{"formula": "MnFePt6", "sg": "P4/mmm", "xc": "PBEsol", "total magnetic moment [μB per formula unit]": 8.59}
{"formula": "MoCo3Si2", "sg": "P4/mmm", "xc": "LDA", "net moment per formula unit [μB]": 0.00}
{"formula": "Th2Pd", "sg": "I4/mcm", "xc": "r2SCAN", "magnetic moment [μB per formula unit]": 0.00}
{"formula": "WMoSe2I2", "sg": "Imm2", "xc": "r2SCAN", "magnetic moment [μB/formula unit]": 0.00}